When tetragonal lead sodium oxide PbNaO2 (space group P4/mmm, tetragonal) is calculated with rSCAN, the volume of the unit cell is 54.81 Å³ and the number of atoms in the cell is 4. When monoclinic tungsten molybdenum carbide W4MoC5 (space group C2, monoclinic) is calculated with r2SCAN, the volume of the unit cell is 208.0 Å³ and the number of formula units Z is 2. When tetragonal CSi9 (space group I-4, tetragonal) is calculated with PBE, the volume of the unit cell is 358.0 Å³ and the number of formula units Z is 2. We ran PET-MAD-S 1.6 (machine-learned potential) on tetragonal V-Ag-Zn compound VAgZn6 (space group P4/mmm, tetragonal) (remark: doubtful: it relaxed to a cell whose proportions differ from the given one's by over 8%) and found that its volume of the unit cell (8 atoms) is 114.1 Å³. We ran PBE on Tc4Mn3B3 (space group Cmc21) and found that its volume of the unit cell (Z = 4) is 436.0 Å³ and its volume per atom is 10.90 Å³. We ran r²SCAN+rVV10 on cubic Ta-Fe compound Ta3Fe (space group Pm-3n, cubic) and found that its volume of the unit cell is 127.5 Å³, its number of formula units Z is 2 and its volume per atom is 15.94 Å³. When tetragonal Ir-Cu-Ga compound IrCu2Ga (space group P4/mmm, tetragonal) is calculated with SCAN, the volume of the unit cell is 50.32 Å³ and the number of atoms in the cell is 4. When triclinic Y2PtP2S (space group P1, triclinic) is calculated with r²SCAN+rVV10, the volume of the unit cell is 789.1 Å³, the number of atoms in the cell is 36 and the volume per atom is 21.92 Å³.